DFT results

Q: What does r2SCAN meta-GGA give for VCrC₂ (R-3m) (remark: metallic, and in good metals electrons carry most of the heat)?
A: The longitudinal sound speed is 9.65 km/s, the transverse sound speed is 5.84 km/s, the mean sound speed is 6.45 km/s, the Debye temperature is 927 K and the minimum lattice thermal conductivity is 2.8 W/(m K).